Calculated properties

Within PBE, cubic TlCl (thallium monochloride) (#225) is found to have a cell volume (8 atoms) of 278.7 Å³. Within PET-OMat-S (machine-learned potential), trigonal LaLuAl₂O₆ (#164) is found to have a unit cell volume (10 atoms) of 125.3 Å³.